DFT results

* Ru3Bi5 (space group P21/m): r2SCAN+rVV10 density 9.88 g/cm³, energy above competing phases 204 meV/atom, cohesive energy 3.90 eV/atom, states at Fermi level 0.50 per eV per atom
* RbPa3O8 (space group R-3m): r2SCAN+rVV10 density 8.39 g/cm³, cohesive energy 7.33 eV/atom